Computed values

formula  symmetry  case  method  remark  result
CaLaPdAu  Amm2  (100) surface, ending in CaPd over LaAu  r2SCAN meta-GGA  -  work function 2.97 eV
orthorhombic TaNb₆W₅  Immm  -  r2SCAN meta-GGA  -  interband ε2 (0.5 eV) 54; interband ε2 (0.75 eV) 25; interband ε2 (1 eV) 21; interband ε2 (1.25 eV) 20; interband ε2 (1.5 eV) 21; interband ε2 (2 eV) 19
tetragonal MnPd₅Ga  P4/mmm  -  r2SCAN meta-GGA  -  largest spin moment within a sphere 4.18 μB
rhombohedral CdInSbTe  R3m  -  G0W0@r²SCAN  -  calculated band gap by G0W0 0.80 eV
orthorhombic Sr₂CuHfS₅  Cmc2₁  -  r2SCAN meta-GGA  -  bulk modulus 54 GPa
tetragonal CaS₂  I4/mcm  -  r2SCAN meta-GGA  -  electron effective mass 0.58 electron masses
orthorhombic Rb₄I₃BrF₄  Amm2  [001] axis strained uniaxially by +1.5%  r²SCAN+D3(BJ)-ATM  -  energy relative to the unstrained cell 1.060 meV/atom; uniaxial stress, positive in tension 0.765 GPa
tetragonal Ba₂InO₃Cl  P4/nmm  absolute temperature 300 K  r2SCAN meta-GGA  -  frequency below which heat is carried in 100 nm grains (50%) 58 cm-1; frequency below which heat is carried in 100 nm grains (90%) 326 cm-1
AgCd/a-Al₂O₃ gate stack  -  -  r²SCAN with HSE06 band edges  a learned potential made the glass; doubtful  hole barrier 4.335 eV
orthorhombic PrNiGe₂  Cmcm  -  r2SCAN meta-GGA  -  unscreened plasma energy of free electrons 4.45 eV; least unscreened plasma energy over polarisations 3.54 eV; lowest plasmon 15.65 eV; sunlight absorbed by an opaque piece 46 %; daylight through a 10 nm film 27 %; width of hyperbolic range 0.00 eV
rhombohedral CuFeO₂  -  -  r²SCAN+U  -  hole mass (in the ab plane) 2.8 m_e; hole mass (along c) 8.9 m_e
rhombohedral Fe₃Ir₃Si₂  R3m  -  r2SCAN meta-GGA  -  states at Fermi level with spin-orbit coupling 0.45 per eV per atom; cohesive energy with spin-orbit coupling 5.64 eV/atom
NiAlSi2P4  I-42m  -  r2SCAN meta-GGA  -  bulk modulus 107 GPa
CsKRb2Li4Te4  I4mm  -  r²SCAN+D4  -  static dielectric constant 8.1
antimonene/BiTeCl vdW heterojunction  -  -  r²SCAN+rVV10  unreliable, as it has next to no gap  binding energy 9.83 meV/Å²; spacing 3.52 Å; interface dipole -0.137 eV
Pd2SeS3  P21  As substituting for Se, 1 in 4  DFT-LDA  doubtful: it includes the strain energy of another functional's geometry  substitution energy -0.41 eV